Simulation summary

| Formula | Symmetry | Method | Remark | Result |
|---|---|---|---|---|
| TbTmO2(OH)2 | Pm | DFT (r2SCAN) | - | electron band mass 0.48 m_0 |
| ordered Hg0.2Cd0.8O | I4/m | DFT (r2SCAN) | - | heat of formation -1.05 eV atom⁻¹ |
| K3AuI2 | Immm | r2SCAN+rVV10 shifted to the HSE06 gap | - | absorption threshold for vertical transitions at α = 1 μm⁻¹ 3.99 eV; calculated blueshift of the absorption onset from the bandgap 0.03 eV; absorption threshold for vertical transitions at α = 10 μm⁻¹ 3.99 eV; direct absorption coefficient at 589 nm 0.00 per μm; maximum theoretical PV efficiency for a 0.5-micrometer-thick absorber (direct absorption only) 0.0 % |
| Y2Co(SO4)2(TeO3)2 | P-1 | hybrid DFT (HSE06) | - | calculated minimum vertical gap between the valence and conduction bands 4.80 eV; calculated Eg (with SOC) 4.73 eV |
| Co2PdRhO6 | R3 | r2SCAN+U | - | hull distance 76 meV per atom; density ρ 7.02 g/cm3 |
| rhombohedral AgScO2(0001) grown on orthorhombic AlInN2(010) [wurtzite (10-10)] | - | r2SCAN+rVV10 | - | work of separation W_sep 2.31 J/m^2; closest atomic contact across the interface 2.11 Å; interfacial dipole shift -1.01 eV |
| Pb2Cd3(SeO3)4I2 | P2/c | DFT (r2SCAN) | - | VB1–VB2 splitting 0.00 eV |
| lead scandium tantalate (Pb2ScTaO6) | P4/mmm | DFT (PBEsol) | - | cell volume per atom 13.3 Å³/atom |
| LiCu3SiTe2Se2 | Pnma | DFT (r2SCAN) | with spin-orbit coupling | E_hull (compound itself excluded from the hull) 71 meV per atom |
| LiCa2Mg2AlN4 | P-1 | DFT (r2SCAN) | - | density ρ 2.93 g/cm3; E_hull (compound itself excluded from the hull) 17 meV per atom; cohesive energy per atom 4.28 eV atom⁻¹ |
| CsK2Cu3P2 | R-3m | r2SCAN with spin–orbit coupling | - | valence-band spin splitting 0.00 meV; valence-band spin-splitting constant 0.00 eV Å; spin-orbit-induced spin splitting in the conduction band 0.00 meV; spin-splitting coefficient αCB 0.00 eV Å |
| La3Rh2Au4 | C2/m | DFT (r2SCAN) | - | interband ε2 at 0.5 eV 47; interband ε2 at 0.75 eV 41; interband ε2 at 1 eV 27; interband ε2 at 1.25 eV 26; interband ε2 at 1.5 eV 23; interband ε2 at 2 eV 18 |